Computed values

HSE06 gives ScI2Br (Immm) a calculated band gap of 2.6 eV. rVV10 predicts that monoclinic S1 Se1 Si1 (C2/m) (at 4 GPa) has a calculated lowest direct band-gap energy E$_{dir}$ of 2.087 eV. r²SCAN+rVV10 with HSE06 band edges predicts that N on Se's site in W3Se4S2 (P-6m2) (site 2g at 0 0 0.4, in the growth that favours it most) (remark: further charges may be stable; The perfect crystal gains by a distortion that a defect or a carrier set off in another calculation, so it is probably unstable at 0 K, and these numbers are for the undistorted form) has a formation energy at the VBM for charge state 0 of 1.32 eV and a formation energy at the VBM for charge state -1 of 2.03 eV. r²SCAN+U+rVV10 gives monoclinic Cl6 Cr2 Tl1 (P2$_1$/m) a mean Tl Bader volume of 32.8 Å3, a mean Cr Bader volume of 10.1 Å3 and a mean Cl Bader volume of 29.5 Å3. r2SCAN gives monoclinic Cu1 Pd6 Si1 Sr2 (C2/m) a Pd–Si nearest-neighbor distance of 2.35 angstrom, a Pd–Cu nearest-neighbor distance of 2.54 angstrom and a Sr–Pd nearest-neighbor distance of 3.12 angstrom. r²SCAN + SOC gives p-type transport in tetragonal Ag6 S8 Ta1 V1 (P-4m2) (remark: The undoped crystal's own electrons and holes change the coefficient by 10 μV/K or more up to 10¹⁸ per cm³ at 900 K, and the second set's often at heavier doping and lower temperature too. Those values hang on the gap, and on giving electrons and holes the same relaxation time. r2SCAN usually makes a gap too narrow. HSE06 gives these bands a gap of 1.84 eV) a maximum PF/τ at 300 K of 16 ×10¹⁰ W/(m K² s), a maximum PF/τ at 600 K of 38 ×10¹⁰ W/(m K² s) and a maximum PF/τ at 900 K of 50 ×10¹⁰ W/(m K² s). ensemble Monte Carlo (on r²SCAN's valleys corrected by HSE06) predicts that monoclinic Al1 In3 K4 P4 (Pm) (bands: hse06, direction: fastest, kelvin: 300, field: 100, length: 50) (remark: with couplings borrowed from higher states, with the atoms held under strain) has a longitudinal electron mobility (∥ E, Monte Carlo) of 160 cm2/V·s. r2SCAN gives tetragonal Nb1 Sc2 Si2 (P4/mbm) a worst-axis resistivity scaling figure of merit ρ$_0$ × λ of 70.0 ×10⁻¹⁶ Ω m². r2SCAN predicts that hexagonal B1 Nd3 O9 W1 (P6$_3$) has a 2p orbital population per O atom (occupied states) of 4.9 and a mean energy of the filled oxygen 2p states measured from the valence band edge of -1.99 eV. r2SCAN predicts that ZrAs2 (Pnma) has an unscreened Drude plasma energy of 1.84 eV, a minimum Drude plasma frequency over polarization directions of 1.18 eV, an energy of the lowest plasmon mode of 18.87 eV, a total solar absorptance of an opaque surface of 48 %, a visible light transmission (VLT) through a 10 nm film of 19 % and an energy width ΔE of the hyperbolic window of 0.00 eV. r²SCAN+rVV10 predicts that orthorhombic Ba1 Bi3 Zn1 (Pmn2$_1$) has a ⟨q$_{Bader}$⟩(Ba) of 1.26 e, a ⟨q$_{Bader}$⟩(Zn) of 0.06 e and a ⟨q$_{Bader}$⟩(Bi) of -0.44 e. HSE06 predicts that LiCrGeO4 (Imma) has a calculated band gap of 4.5 eV. r²SCAN+rVV10 predicts that orthorhombic ordered Mg$_{0.5}$Cd$_{0.5}$Se (Pmc2$_1$) has a 44 component of the elastic stiffness tensor in Voigt notation of 13.4 GPa, a 55 component of the elastic stiffness tensor in Voigt notation of 13.4 GPa and a 66 component of the elastic stiffness tensor in Voigt notation of 14.6 GPa. r2SCAN gives a defect pair of a Hf-on-Si substitution and a Si vacancy in beta-silicon nitride (P6$_3$/m) (remark: the host may rearrange around Hf_Si–v_Si(-2); Hf_Si–v_Si(-4) may not be converged; Hf_Si–v_Si can rearrange into a lower defect) a (-2/-4) defect level above the top of the valence band of 2.12 eV. r²SCAN+rVV10 predicts that monoclinic C$_6$H$_{14}$ClNO$_5$ (P2$_1$) has a calculated band gap of 6.2 eV. MACE-MPA-0 (machine-learned potential) gives tetragonal Ga1 Pd4 Sc2 Zn1 (P4/mmm) (remark: without LO-TO splitting) a top zone-centre optical mode of 225 cm⁻¹.